Simulation summary

Crystal & Symmetry & Functional & Result \\
\hline
monoclinic Cu₂HgGeSeTe₃ & No. 8 & r2SCAN meta-GGA & unit-cell volume (Z = 2) 436.3 Å³ \\
tetragonal KNi₂Te₂ & No. 139 & DFT-LDA & unit-cell volume 218.2 Å³; number of atoms in the cell 10; volume per atom 21.82 Å³ \\
monoclinic Ta₃V & No. 10 & r2SCAN meta-GGA & unit-cell volume (4 atoms) 67.90 Å³; volume per atom 16.98 Å³ \\
YSc2Zr2Si3 & Cmcm & r2SCAN meta-GGA & unit-cell volume 645.4 Å³; number of formula units Z 4 \\
orthorhombic ZrWCoSi₂ & No. 22 & SevenNet-0 (machine-learned potential) & unit-cell volume (20 atoms) 302.6 Å³; volume per atom 15.13 Å³ \\
BaMgAsF & P4/nmm & DFT (PBEsol) & unit-cell volume (Z = 2) 180.2 Å³ \\
rhombohedral Li₂Ag & No. 160 & DFT (PBE) & unit-cell volume (hexagonal axes, 9 atoms) 158.4 Å³ \\
orthorhombic Zr₄V₄Al₃Ga & No. 38 & DFT (PBEsol) & unit-cell volume 410.9 Å³; number of formula units Z 2 \\